Q: What does PET-OMat-S (machine-learned potential) give for MgCd4Se5 (space group I-4m2)?
A: The volume of the conventional unit cell (20 atoms) is 585.6 Å³.

Q: What does r2SCAN+rVV10 give for RbLi2Sc3O6 (space group P2/m)?
A: The unit cell volume is 288.2 Å³, the number of formula units Z is 2 and the volume per atom is 12.01 Å³.